CdHgS<sub>2</sub> (11-20) surface (R3m, rhombohedral), terminated by CdHgS2 over CdHgS2, from the bulk band edges | HSE06 hybrid DFT | surface ionization energy 6.28 eV
Al<sub>2</sub>Cu<sub>3</sub>Co<sub>3</sub>Ni<sub>2</sub> (Pm, monoclinic) | EAM (force field) | lowest optical phonon frequency at Γ (imaginary shown as negative) 62.65 cm^-1
Na(CH<sub>4</sub>ON<sub>2</sub>)Cl·H<sub>2</sub>O (C2, monoclinic) | r2SCAN+rVV10 | band-gap shift per unit pressure 82.8 meV/GPa | calculated volumetric deformation potential of the energy gap -1.52 eV | calculated volume deformation potential of the minimum direct band gap -3.18 eV | inverse volume compressibility 18.3 GPa
SnNiTm (Pnma, orthorhombic) | r2SCAN meta-GGA | ⟨V<sub>Bader</sub>⟩(Tm) 15.9 Å^3 | ⟨V<sub>Bader</sub>⟩(Ni) 17.9 Å^3 | ⟨V<sub>Bader</sub>⟩(Sn) 24.5 Å^3